DFT results

[r²SCAN] Nb₅MoRu₂ (space group I4/mmm, no. 139): shear modulus μ = 93.0 GPa, Young's modulus = 246 GPa, Poisson's ratio σ = 0.32, calculated density = 9.63 g/cm3, bulk modulus B = 228 GPa, elastic anisotropy (universal index) = 0.55
[r2SCAN+rVV10] Te2Se (space group P63mc), at 300 K: median speed of the phonons responsible for heat conduction along the easiest heat-flow direction = 1.3 km/s, median phonon lifetime (heat-carrying modes, κ_max direction) = 9.6 ps
[r²SCAN] ordered Sc₀.₂₅Al₀.₇₅N (space group Cm, no. 8): mean linear expansion coefficient α at 200 K = 1.8 ppm/°C, mean linear expansion coefficient α at 300 K = 3.3 ppm/°C, mean linear expansion coefficient α at 400 K = 4.3 ppm/°C, mean linear expansion coefficient α at 500 K = 4.8 ppm/°C, mean linear expansion coefficient α at 700 K = 5.4 ppm/°C, mean linear expansion coefficient α at 1000 K = 5.7 ppm/°C
[r2SCAN+rVV10] La₃Te₂S (space group C2/m, no. 12): L* = 49, CIELAB red-green coordinate a* = 7, color parameter b* = -4, CIELAB chroma = 8
[HSE06] Sr₅BiAs₂ (space group Fmmm, no. 69), Sb replacing As (Sb_As), 1-in-8 replacement: N(E) within ~0.4 eV of EF = 0.272 states/eV per atom
[rVV10] C₁₆H₁₁IO (space group P1, no. 1) (remark: doubtful: the cell isn't fully relaxed): direction-averaged hole mass mh (harmonic mean) = 2.090 m₀
[PBEsol] Ti₂Ru₄AgAl₃ (space group P4mm, no. 99): bulk modulus K = 184 GPa
[r²SCAN] MnAu3 (space group P4/mmm): N(EF) = 0.33 per eV per atom
[r2SCAN+rVV10] Ba2NpSe4 (space group Pbam): calculated direct band gap = 1.10 eV
[r²SCAN] MgNi₁₂Ga₃ (space group P4/mmm, no. 123): number of 3d electrons per nickel atom in filled states = 8.9, centroid of the occupied Ni 3d PDOS (EF = 0) = -1.93 eV, number of 4s electrons per gallium atom in filled states = 1.3, centroid of the occupied Ga 4s PDOS (EF = 0) = -7.43 eV, number of 4p electrons per gallium atom in filled states = 2.5, centroid of the occupied Ga 4p PDOS (EF = 0) = -4.34 eV
[r²SCAN] Pb₃GeO₄ (space group I4mm, no. 107): lowest optical phonon frequency at Γ (imaginary shown as negative) = -39.87 1/cm
[r2SCAN+rVV10] BaMgBiF (space group P4/nmm, no. 129), Ag replacing Mg (Ag_Mg), 1-in-8 replacement (remark: doubtful: it includes the strain energy of another functional's geometry): energy of substitution = 1.3 eV
[r2SCAN+U] InPu₂F₈ (space group Cm, no. 8): number of 5f electrons per plutonium atom in filled states = 4.8, centroid of the occupied Pu 5f PDOS (EF = 0) = -2.25 eV, number of 2p electrons per fluorine atom in filled states = 5.5, centroid of the occupied F 2p PDOS (EF = 0) = -5.22 eV
[PBEsol+DMFT] L12 CoPt₃, Cd replacing Pt (Cd_Pt), 1-in-24 replacement: largest paramagnetic-state d-shell local moment at long times = 1.651 Bohr magnetons, maximum instantaneous local moment of a d shell = 1.926 Bohr magnetons
[r²SCAN] Dy₂PdGe₆ (space group Cmce, no. 64): formation energy from the elements = -0.6 eV per atom
[r2SCAN+SOC] Mg3SnS2Te2 (space group P3m1), at 6 GPa: calculated E_gap = 0.3 eV
[HSE06] IrSi(001)/Si(111) interface with B substituted for Si, sheet concentration of 1.3×10¹⁴ atoms/cm² (remark: another sort of site lies lower; the Fermi level reaches a band edge; an idealized interface; the same calculation in r2SCAN failed its lab check): n-type Schottky barrier height = 1.14 eV, p-type Schottky barrier height = 0.01 eV
[r2SCAN+rVV10] BaAg₂SbSe₄ (space group I222, no. 23): shortest Ag–Se bond length = 2.57 angstrom, shortest Sb–Se bond length = 2.64 angstrom, shortest Ba–Se bond length = 3.40 angstrom
[r2SCAN+rVV10 with HSE06 band edges] AgCuInGaTe4 (space group I-4), In vacancy: (0/-1) defect level above the top of the valence band = 0.03 eV, (0/-1) defect level below the bottom of the conduction band = 1.08 eV, (-1/-2) defect level above the top of the valence band = 0.25 eV, (-1/-2) defect level below the bottom of the conduction band = 0.85 eV, (-2/-3) defect level above the top of the valence band = 0.54 eV, (-2/-3) defect level below the bottom of the conduction band = 0.56 eV
[r²SCAN] Pd₆PtAg (space group Fm-3m, no. 225): Drude plasma frequency = 5.73 eV, rms band velocity at the Fermi level = 3.64 ×10⁵ m/s, resistivity–mean free path product (ρλ) = 6.61 ×10⁻¹⁶ Ω m², spin polarisation of the current = -8 %
[r²SCAN] ScHf₃S₆ (space group C2/m, no. 12): shear modulus μ = 54.5 GPa, Young's modulus = 135 GPa, Poisson's ratio σ = 0.23, calculated density = 6.41 g/cm3, bulk modulus B = 83.8 GPa, elastic anisotropy (universal index) = 0.44
[PBEsol] Pu₄S₃OF₄ (space group I-42m, no. 121): V/N = 18 Å3/atom
[r2SCAN+rVV10] Cs2MnPo2 (space group Ibam): Mn-projected spin moment magnitude from a calculation with spin-orbit coupling = 4.38 Bohr magnetons
[r2SCAN+rVV10] In₂SiS₃ (space group P-1, no. 2): elastic stiffness constant C44 = 9.9 GPa, elastic stiffness constant C55 = 10.4 GPa, elastic stiffness constant C66 = 9.4 GPa, elastic stiffness constant C14 = -0.6 GPa, elastic stiffness constant C15 = -5.1 GPa, elastic stiffness constant C16 = 1.1 GPa
[r2SCAN+rVV10] NaInSn2I6 (space group R3): absolute value of the nuclear quadrupole coupling constant of indium = 21.4 MHz, highest In NQR frequency = 3.57 MHz
[r2SCAN+U] V₅O₁₂ (space group C2, no. 5), at T = 300 K: lattice thermal conductivity = 1.2 W m-1 K-1, isotopically pure lattice thermal conductivity = 1.2 W m-1 K-1, lattice thermal conductivity at a grain size of 100 nm = 1.2 W m-1 K-1, phononic thermal diffusivity = 0.57 mm²/s, isochoric volumetric heat capacity = 2.14 MJ/(m³ K), heat-capacity-weighted anharmonic phonon linewidth as a percentage of frequency = 4.7
[r2SCAN shifted to the HSE06 gap] K₂BaPb₃O₈ (space group R3m, no. 160): calculated absorption onset relative to the band gap = 0.19 eV, direct absorption onset at α = 10 μm⁻¹ = 3.34 eV, direct-transition absorption coefficient α(589 nm) = 0.00 per μm, ideal solar cell efficiency for a 0.5 μm thick absorber with direct absorption only = 14.0 %
[r²SCAN] La₂CuN (space group Cmcm, no. 63): shear modulus μ = 29.7 GPa, Young's modulus = 78.7 GPa, Poisson's ratio σ = 0.32, calculated density = 6.90 g/cm3, bulk modulus B = 73.8 GPa, elastic anisotropy (universal index) = 0.20
[HSE06+D3] Al₂GeSe₂ (space group P-3m1, no. 164): calculated E_gap = 0.8 eV
[HSE06] cubic Sc₂O₃ (space group Ia-3, no. 206), F replacing O (F_O): ZPL energy for hole capture by the 0 charge state = 5.38 eV, Franck-Condon shift dFC for capture of a hole by a center of charge 0 = 1.17 eV, mean energy of the phonons coupled to hole capture by a centre of charge 0 = 61 meV, lower limit on the Huang–Rhys factor for hole capture by a center of charge 0 = 19.2, classical hole capture barrier (q = 0) = 3.77 eV, emission peak energy for radiative hole capture in charge state 0 = 4.21 eV
[r2SCAN with HSE06 band edges] ordered Cd₀.₇₅Zn₀.₂₅S (space group P-43m, no. 215), Al replacing Zn (Al_Zn), growth conditions giving the lowest defect formation energy: E_form at the VBM (q = +1) = -1.93 eV, E_form at the VBM (q = 0) = 0.37 eV
[r2SCAN shifted to the HSE06 gap] Gd₄Si₃S₁₂ (space group R3c, no. 161): refractive index perpendicular to the c axis at 589 nm = 2.60, index of refraction along c at a wavelength of 589 nm = 2.61